First-principles data

Compound, Space group, Method, Volume of the conventional unit cell (78 atoms) [Å³], Volume per atom [Å³]
Ba8Hf3Sb4O24, I4/mmm, r2SCAN, 1134, 14.54